r²SCAN+rVV10 predicts that orthorhombic RbHgPuSe3 (space group Cmcm, orthorhombic) has a magnetisation of 0.32 T.
r²SCAN+rVV10 predicts that monoclinic AmI5 (space group Cm, monoclinic) has a sizes of spin moments (with spin-orbit coupling, Am) of 5.94 μB and a net spin moment (with spin-orbit coupling) of 5.92 μB per formula unit.
DD-RSH-CAM predicts that the V_Te defect in tetragonal ordered ZnTe0.5Se0.5 (space group I-42d, tetragonal) has a transition level above valence band (+2/0) of 1.36 eV, a transition level below conduction band (+2/0) of 1.44 eV, a transition level above valence band (0/-2) of 2.15 eV and a transition level below conduction band (0/-2) of 0.65 eV.
r2SCAN meta-GGA gives Ti2NbIr5 (space group Pbam) a permittivity at 633 nm (ε1) of 8.3 and a permittivity at 633 nm (ε2) of 31.
r²SCAN+rVV10 gives CsAgZnCl4 (space group P21/m) a volume of 27.0 Å³ per atom.
r2SCAN meta-GGA gives orthorhombic BaCa2RhO5 (space group Immm, orthorhombic) a rms displacement along one axis at 298 K (Ba) of 0.084 Å, a rms displacement along one axis at 298 K (Ca) of 0.074 Å, a rms displacement along one axis at 298 K (Rh) of 0.053 Å and a rms displacement along one axis at 298 K (O) of 0.090 Å.
HSE06 hybrid DFT predicts that the Re_Al defect in melt-quenched amorphous O60Al40 (mean over sites) (remark: this method failed its lab check; a learned potential made the glass) has a transition level above valence band (+3/+2) of 0.79 eV, a transition level below conduction band (+3/+2) of 4.68 eV, a transition level above valence band (+2/+1) of 1.85 eV, a transition level below conduction band (+2/+1) of 3.61 eV, a transition level above valence band (+1/0) of 3.54 eV and a transition level below conduction band (+1/0) of 1.92 eV.
r2SCAN meta-GGA gives V4C2PS (space group P-6m2) a colour CIELAB (L*) of 77, a colour CIELAB (a*) of -4, a colour CIELAB (b*) of 8 and a colour CIELAB (C*) of 9.
OFR2 predicts that monoclinic Tl2Hg3Se4 (space group C2/c, monoclinic) has a lattice constant a of 12.021 Å, a lattice constant b of 6.943 Å, a lattice constant c of 13.312 Å and a cell angle β of 116.21 degrees.
r²SCAN+rVV10 gives W-terminated W2B(001) (CuAl2 structure) covered by La(111) a work of separation of 3.28 J/m², a work of adhesion (at most twice the metal's surface energy) of 1.70 J/m², a contact angle of 0 degrees and a spacing of 2.48 Å.
r²SCAN+rVV10 gives rhombohedral Sn2TiS3Se3 (space group R3, rhombohedral) a lowest optical phonon at the zone centre (negative if imaginary) of 61.01 cm⁻¹.
r2SCAN meta-GGA gives Sr5LaAg6 (space group Immm) a nearest neighbours (La–Ag) of 3.24 Å and a nearest neighbours (Sr–Ag) of 3.32 Å.
r²SCAN+rVV10 predicts that rhombohedral Ti2PTe2 (space group R-3m, rhombohedral) has a field gradient Vzz (Ti) of -1.49 ×10²¹ V/m², a field gradient's asymmetry (Ti) of 0.00, a quadrupole coupling size (Ti) of 8.89 MHz, a highest NQR line (Ti) of 1.91 MHz, a field gradient Vzz (P) of -0.32 ×10²¹ V/m² and a field gradient's asymmetry (P) of 0.00.
r2SCAN meta-GGA predicts that orthorhombic CaPdAu (space group Imma, orthorhombic) has an elastic constant (C11) of 158 GPa, an elastic constant (C12) of 60.3 GPa, an elastic constant (C13) of 89.3 GPa, an elastic constant (C22) of 156 GPa, an elastic constant (C23) of 77.6 GPa and an elastic constant (C33) of 138 GPa.
r2SCAN meta-GGA gives monoclinic Y2ScAlO6 (space group P21/c, monoclinic) (at 300 K) a lattice thermal conductivity of 6.7 W/(m K), an isotopically pure lattice thermal conductivity of 6.7 W/(m K), a lattice thermal conductivity in 100 nm grains of 4.3 W/(m K), a lattice thermal diffusivity of 2.4 mm²/s, an isochoric heat capacity of 2.80 MJ/(m³ K) and a heat capacity weighted anharmonic linewidth percent of frequency of 1.8.
r2SCAN meta-GGA gives VMnFe14 (space group Cmmm) a site moments (V) of -1.94 μB and a site moments (Mn) of 3.22 μB.
HSE06 hybrid DFT gives chalcopyrite CdSnAs2 (space group I-42d, tetragonal) (+1.6% biaxial strain in the (110) plane) a volume of 28.9 Å³ per atom.
r2SCAN meta-GGA predicts that Ba2AlSbO6 (space group Fm-3m) has an electron density of states mass of 0.28 m_e, an effective density of conduction states at 300 K of 3.7e+18 per cm³, a distance to the next conduction band of 3.45 eV, a hole mass of 1.8 m_e, a hole density of states mass of 6.2 m_e and an effective density of valence states at 300 K of 3.9e+20 per cm³.
OFR2 gives tetragonal Hf3Zr3Rh4Cu2 (space group I4/mmm, tetragonal) a formation energy of -0.58 eV per atom.
r²SCAN with HSE06 band edges gives the Cl_O defect in rhombohedral ordered In1.5Al0.5O3 (space group R-3, rhombohedral) (site 18f at 0.02 0.2 0.4) (remark: further charges may be stable) a transition level above valence band (+1/0) of 3.31 eV and a transition level below conduction band (+1/0) of 0.03 eV.
r2SCAN meta-GGA predicts that tetragonal Pd3Ge (space group I4/mcm, tetragonal) has a unscreened plasma energy of free electrons of 2.32 eV, a least unscreened plasma energy over polarisations of 2.12 eV, a plasmonic quality −ε1/ε2 at 633 nm of 0.11, a sunlight absorbed by an opaque piece of 38 %, a daylight through a 10 nm film of 17 % and a width of hyperbolic range of 0.00 eV.
r²SCAN+U predicts that rhombohedral RbLi6NpO6 (space group R-3m, rhombohedral) has a magnetisation of 0.15 T.
r2SCAN meta-GGA gives W2Mo6Cr (space group P-3m1) a mean Bader basin volume (W) of 16.5 Å³, a mean Bader basin volume (Mo) of 15.5 Å³ and a mean Bader basin volume (Cr) of 11.9 Å³.
r²SCAN with spin–orbit coupling gives CuAlBrCl3 (space group P1) a valence spin splitting of 0.00 meV and a conduction spin splitting of 0.00 meV.